Calculated properties

revTPSS predicts that spinel CuV₂S₄ has an enthalpy of formation of -0.8 eV/atom.

DFT (r2SCAN) gives HfMnAs (Pnma) a density of states at the Fermi level of 0.56 per eV per atom.

r2SCAN+rVV10 gives AuAlTe (C2/m) (remark: without LO-TO splitting) a top zone-centre optical mode of 342 1/cm.

DFT (r2SCAN) gives YScAsSe (R3m) an elastic modulus c11 of 142 GPa, an elastic modulus c12 of 46.4 GPa, an elastic modulus c13 of 49.3 GPa, an elastic modulus c33 of 170 GPa, an elastic modulus c44 of 56.7 GPa and an elastic modulus c14 of -5.7 GPa.